First-principles data

We ran r²SCAN+rVV10 on a (102)-oriented famatinite-type Cu3AsSe4 surface and found that its E_surf is 0.4 J m⁻².
When non-crystalline Hf0.59Al0.24Ta0.17O1.96 is calculated with r²SCAN+rVV10 (remark: a learned potential made the glass; this method failed its lab check; its conductivities tend to be low), the harmonic (Allen-Feldman) thermal conductivity at 100 K is 0.378 W m⁻¹ K⁻¹, the harmonic (Allen-Feldman) thermal conductivity at 150 K is 0.534 W m⁻¹ K⁻¹, the harmonic (Allen-Feldman) thermal conductivity at 200 K is 0.657 W m⁻¹ K⁻¹, the harmonic (Allen-Feldman) thermal conductivity at 250 K is 0.749 W m⁻¹ K⁻¹, the harmonic (Allen-Feldman) thermal conductivity at 400 K is 0.903 W m⁻¹ K⁻¹ and the harmonic (Allen-Feldman) thermal conductivity at 500 K is 0.953 W m⁻¹ K⁻¹.